G₀W₀@r2SCAN run on Ga2NiLu [Cmcm] finished: lifetime of electrons at 2 eV by G0W0 = 9.8 fs, inelastic mean free path of electrons at 2 eV by G0W0 = 4.0 nm, inelastic mean free path of electrons at 5 eV by G0W0 = 1.1 nm, lifetime of holes at 2 eV by G0W0 = 6.6 fs, inelastic mean free path of holes at 2 eV by G0W0 = 0.8 nm
G₀W₀@r2SCAN run on Bi3Po2Te2 [R-3m], start: r²SCAN finished: lifetime of electrons at 2 eV by G0W0 = 5.3 fs, inelastic mean free path of electrons at 2 eV by G0W0 = 3.8 nm, lifetime of holes at 2 eV by G0W0 = 12.0 fs, inelastic mean free path of holes at 2 eV by G0W0 = 8.8 nm, inelastic mean free path of electrons at 5 eV by G0W0 = 2.5 nm
G₀W₀@r2SCAN run on ruthenium arsenide (RuAs) [Pnma], start: r²SCAN finished: lifetime of electrons at 2 eV by G0W0 = 7.8 fs, inelastic mean free path of electrons at 2 eV by G0W0 = 2.7 nm, lifetime of holes at 2 eV by G0W0 = 3.6 fs, inelastic mean free path of holes at 2 eV by G0W0 = 0.8 nm, inelastic mean free path of electrons at 5 eV by G0W0 = 1.0 nm
G₀W₀@r2SCAN run on HfTaB4 [P6/mmm] finished: lifetime of electrons at 2 eV by G0W0 = 13.7 fs, inelastic mean free path of electrons at 2 eV by G0W0 = 10.8 nm, inelastic mean free path of electrons at 5 eV by G0W0 = 2.4 nm, lifetime of holes at 2 eV by G0W0 = 20.7 fs, inelastic mean free path of holes at 2 eV by G0W0 = 18.2 nm